At the r²SCAN+rVV10 level, the sodium magnesium indium bromide NaMgIn2Br5 (Cmc2_1) shows an energy above the convex hull of 67 meV per atom, an energy of cohesion of 2.97 eV/atom and a crystallographic density D_x of 4.13 g/cm3.
At the DFT-r2SCAN level, the lithium lanthanum oxide LiLaO2 (P2_1/c) shows a bulk elastic modulus of 108 GPa.
At the DFT-r2SCAN level, the calcium cerium titanium phosphide Ca3Ce2TiP6 (C2/m) shows a minimum Ti–P interatomic distance of 2.62 Å, a minimum Ce–P interatomic distance of 2.81 Å and a minimum Ca–P interatomic distance of 2.89 Å.
At the r²SCAN+rVV10 level, Ba2CaAl2P4 (C2/m) shows a m_e* (DOS) of 0.48 m_e, a N_c at room temperature of 8.4e+18 per cm³, a ΔE to next CB of 1.13 eV, a valence-band hole effective mass of 0.84 m_e, a hole DOS mass m_dh of 1.6 m_e and a N_V (300 K) of 5.3e+19 per cm³.
According to r²SCAN+rVV10, the cesium mercury vanadium bromide CsHg2VBr8 (P-1) has a heat of formation of -0.99 eV/atom.
At the DFT-r2SCAN level, the Mg-Ag-Zn compound Mg2Ag5Zn5 (C2/m) shows a hyperbolic bandwidth of 0.00 eV and an avg. Im ε_inter for λ from 800 to 2500 nm of 38.
According to PET-MAD-S 1.6 (machine-learned potential), Li2AgTaSe2S2 (Fmm2) has a heat of formation of -1.02 eV/atom.
At the revTPSS level, Sr2SiO4 (I4/mmm) shows a heat of formation of -2.91 eV/atom. Measurements on Sr2SiO4 (phase not stated) find a formation enthalpy of -2304.5 kJ/mol (298 K).
According to r²SCAN+rVV10, C6H5CuN4O2S (P2_1/c) has a hole effective mass along a of 2.4 m_e.
At the r²SCAN+rVV10 level, Ag2CdSiTe2Se2 (Fmm2) shows a CBM effective mass of 0.12 m_e.
According to r²SCAN with HSE06 band edges, interstitial Ni in diamond cubic Si (Fd-3m) (in the growth that favours it most) (remark: further charges may be stable) has a formation energy E_f of the defect with charge +3 for a Fermi level at the top of the valence band of 2.77 eV, a formation energy E_f of the defect with charge +2 for a Fermi level at the top of the valence band of 2.03 eV, a formation energy E_f of the defect with charge 0 for a Fermi level at the top of the valence band of 1.91 eV and a formation energy E_f of the defect with charge -1 for a Fermi level at the top of the valence band of 3.42 eV.
According to DFT-HSE06, Al2Ga3N3As2 (C2) (remark: doubtful) has a CBM effective mass of 0.31 m_e.